crystal & symmetry & method & conventional cell volume (16 atoms) [Å³] & volume per atom [Å³] \\
\hline
AgBaF$_6$ & C2/m, #12 & DFT (r2SCAN) & 238.3 & 14.89 \\